BaSrNb2O6 (P4/mmm, no. 123)
functional: DFT-PBE
volume of the unit cell (10 atoms): 137.3 Å³

AgAlSnTe3S (P1, no. 1)
functional: DFT-r2SCAN
unit cell volume: 221.0 Å³
number of formula units Z: 1

Ba2Pb (Pnma, no. 62)
functional: PET-OMAD-S (machine-learned potential)
unit-cell volume: 514.6 Å³
number of atoms in the cell: 12

HfN (hafnium(III) nitride) (P6_3/mmc, no. 194)
functional: DFT-r2SCAN
cell volume: 46.03 Å³
number of formula units Z: 2
volume per atom: 11.51 Å³